Crystal & Space group & System & Functional & Density of states within about 0.2 eV of the Fermi energy [states/eV per atom] \\
\hline
W5TaNi2 & P-4m2 & - & LDA & 1.171 \\
CaCu$_{4}$P$_{2}$ & R$\bar{3}$m, no. 166 & +1% biaxial strain in the (0001) plane, other dimensions held & LDA & 0.193 \\
TiRh$_{4}$Al$_{3}$ & I4/mmm, no. 139 & - & HSE06 & 0.410 \\
CdSc$_{2}$ZrO & P4/mmm, no. 123 & - & MS2 & 0.534 \\